Simulation summary

With r²SCAN, we obtain for MgAgCl3 (R-3) a unit-cell volume (hexagonal axes, Z = 6) of 669.7 Å³.
Calculations on D022 TaPt3 (I4/mmm) with TM yield a unit cell volume (8 atoms) of 123.3 Å³.
Calculations on Sr2PdH4 (#139) with SOGGA11 yield a unit cell volume (Z = 2) of 223.2 Å³.
Calculations on CuInGe2P4 (#31) with r2SCAN+rVV10 yield a cell volume V (16 atoms) of 326.2 Å³.
With r2SCAN+rVV10, we obtain for DyPSe4 (#2) a unit cell volume of 321.7 Å³ and a number of atoms in the cell of 12.
With r²SCAN, we obtain for MnCu5Sb (#123) a unit-cell volume of 101.5 Å³, a number of formula units Z of 1 and a volume per atom of 14.51 Å³.
Calculations on KGaS2 (I-42d) with SCAN yield a unit-cell volume (16 atoms) of 401.5 Å³.
Calculations on GaAlP2 (#156) with GGA-PBE yield a unit cell volume (4 atoms) of 84.47 Å³ and a volume per atom of 21.12 Å³.
Calculations on ReAg2Cl6 (#148) with rev-vdW-DF2 yield a unit-cell volume (hexagonal axes, 27 atoms) of 614.4 Å³ and a volume per atom of 22.76 Å³.
Calculations on ScGaN2 (#129) with PET-OMAD-S (machine-learned potential) yield a unit cell volume of 82.99 Å³, a number of atoms in the cell of 8 and a volume per atom of 10.37 Å³.
Calculations on YbSiO3 (#15) with r²SCAN yield a conventional cell volume of 807.0 Å³ and a number of formula units Z of 12.
With DFT-LDA, we obtain for Rh2CdPbGe2 (#8) a volume of the unit cell (12 atoms) of 209.4 Å³.
Calculations on CuO (cupric oxide) (#194) with MACE-MPA-0 (machine-learned potential) yield a volume of the unit cell (Z = 6) of 169.4 Å³.
With HSEsol, we obtain for SrCa2Sb2 (P-3m1) a unit cell volume of 176.9 Å³, a number of atoms in the cell of 5 and a volume per atom of 35.39 Å³.
Calculations on Li2Pd3Zn (P4/mmm) with AM05 yield a conventional cell volume (Z = 1) of 78.70 Å³.
With r²SCAN, we obtain for KNi4Ge3 (#123) a unit cell volume (8 atoms) of 138.5 Å³.